{"formula": "V5CoO12", "sg": "P1, triclinic", "xc": "r2SCAN+U", "cobalt site moment [μ_B]": 2.58}
{"formula": "LiCrVP4O14", "sg": "P1, triclinic", "xc": "r2SCAN+U", "chromium site moment [μ_B]": 2.42, "vanadium site moment [μ_B]": 0.82}